Computed values

ordered Zr$_{0.5}$Hf$_{0.5}$O$_2$ (I$\bar{4}$m2, #119) by PET-OMat-S (machine-learned potential) -> volume of the conventional unit cell 172.4 Å³, number of atoms in the cell 12, volume per atom 14.36 Å³
RhTi$_5$ (P4/mmm, #123) by BEEF-vdW -> volume of the conventional unit cell (Z = 1) 98.55 Å³
HgAgOI (P2$_1$/c, #14) by r2SCAN+rVV10 -> volume of the conventional unit cell 373.4 Å³, number of atoms in the cell 16
GaInSTe (Pm, #6) by GGA-PBEsol -> volume of the conventional unit cell 206.3 Å³, number of formula units Z 2, volume per atom 25.79 Å³
MnAu3In (P21/m) by HSE -> volume of the conventional unit cell (Z = 2) 181.1 Å³
SnAuSr$_2$ (Amm2, #38) by r2SCAN+SOC -> volume of the conventional unit cell 260.9 Å³, number of formula units Z 2
InPOS$_3$ (P1, #1) by HSE -> volume of the conventional unit cell (Z = 1) 142.0 Å³
germanium-II by GGA-PBE -> volume of the conventional unit cell 77.08 Å³, number of atoms in the cell 4
Ga$_4$Pt$_3$Ca (P4/mmm, #123) by DFT-LDA -> volume of the conventional unit cell (Z = 1) 142.4 Å³
Ru6Si (P21/m) by r²SCAN -> volume of the conventional unit cell (Z = 8) 744.8 Å³
Ga$_4$HgSb$_4$Te (R3m, #160) by HSE -> volume of the conventional unit cell (hexagonal axes, Z = 3) 902.7 Å³
Ni$_5$Pd$_4$Fe$_2$ (C2/m, #12) by r²SCAN -> volume of the conventional unit cell (22 atoms) 275.5 Å³, volume per atom 12.52 Å³
PbSrH$_6$ (R$\bar{3}$, #148) by r2SCAN-L -> volume of the conventional unit cell (hexagonal axes) 281.4 Å³, number of formula units Z 3
TaBiCaO$_6$ (P$\bar{3}$1c, #163) by r²SCAN -> volume of the conventional unit cell 253.4 Å³, number of atoms in the cell 18, volume per atom 14.08 Å³
NiCu$_3$O$_5$ (P$\bar{1}$, #2) by r2SCAN+U -> volume of the conventional unit cell 191.7 Å³, number of atoms in the cell 18
Zn$_4$IrMn (Cmcm, #63) by r²SCAN -> volume of the conventional unit cell (24 atoms) 330.5 Å³
Ge$_2$CN$_4$ (Aea2, #41) by optB88-vdW -> volume of the conventional unit cell 411.4 Å³, number of formula units Z 4
BaSrBi2O6 (Cm) by MACE-MPA-0 (machine-learned potential) -> volume of the conventional unit cell (20 atoms) 333.8 Å³, volume per atom 16.69 Å³
Co$_8$W$_2$TiTa (P3m1, #156) by PET-OMat-S (machine-learned potential) -> volume of the conventional unit cell (Z = 1) 146.4 Å³
magnesium aluminate (MgAl$_2$O$_4$) (R3m, #160) by r²SCAN -> volume of the conventional unit cell (hexagonal axes) 394.0 Å³, number of formula units Z 6
Al$_2$InPt$_8$ (C2/m, #12) by r²SCAN -> volume of the conventional unit cell (22 atoms) 339.0 Å³
Tm2Zr2O5Te2 (I4/mmm) by r2SCAN+rVV10 -> volume of the conventional unit cell 425.7 Å³, number of atoms in the cell 22
Pd$_3$B$_2$ (R$\bar{3}$c, #167) by PET-OMAD-S (machine-learned potential) -> volume of the conventional unit cell (hexagonal axes) 348.6 Å³, number of formula units Z 6
NbThGe (P4/nmm, #129) by r²SCAN -> volume of the conventional unit cell 136.8 Å³, number of atoms in the cell 6